Crystal, Space group, System, Functional, Result
O3-sodium chromium oxide, -, "double counting: following, kelvin: 600", r2SCAN+DMFT at 600 K, "magnetic-ion character at the poorer band edge in DMFT, set to 0 if gapless or if a wide band determines the gap 81 %"
tetragonal BiPtScO6, P42nm, -, HSE06, calculated E_g^dir 1.42 eV; calculated band-gap energy (incl. SOC) 1.50 eV; calculated smallest direct gap including spin–orbit coupling (SOC) 1.50 eV
orthorhombic NbW (010) surface, Cmmm, film 4.5 angstroms in thickness, PBEsol, work function φ 4.6 eV
NbSe2/1L PdSe2 contact, -, -, r2SCAN+rVV10, rigid work of separation 0.306 J m⁻²; interlayer distance 3.10 Å; contact work function 5.79 eV; change in vacuum level upon adsorption of the 2D material -0.351 eV
Zr2Ni2SnSb, I-42d, -, r²SCAN, spectral extent of optical hyperbolicity 0.00 eV; interband ε_2 averaged over 800–2500 nm 1.3
tetragonal RbPt4Si4 (110) surface, I4/m, -, r²SCAN, specific surface energy 0.9 J m⁻²
orthorhombic In2AlAs3, C2221, -, PET-OMat-S (machine-learned potential), atomic volume 27 Å3/atom
orthorhombic Cu2MgSiSe2S2, Fmm2, free carriers (electrons), r2SCAN with spin–orbit coupling, Seebeck coefficient S at T = 300 K and doping concentration 1e+18 cm⁻³ -310 uV/K; Seebeck coefficient S at T = 300 K and doping concentration 1e+19 cm⁻³ -134 uV/K; Seebeck coefficient S at T = 300 K and doping concentration 1e+20 cm⁻³ -39 uV/K